DFT results

Q: What does DFT (r2SCAN) give for Al4CuPt3Sr2 (P-4m2, #115)?
A: The elastic modulus (E) is 65.0 GPa, the Poisson coefficient is 0.39, the crystallographic density Dx is 7.90 g/cm^3, the modulus of hydrostatic compression is 98.1 GPa and the Pugh's ductility index (B/G) is 4.20.

Task: estimate the r2SCAN+rVV10 result for amorphous C80H20 at 2.097 g/cm³ (remark: a learned potential made the glass).
Answer: elastic modulus (E) 208 GPa, average CN 3.16, average bond length 1.442 Å, energy of formation from the elements 0.404 eV/atom and p 3.5 GPa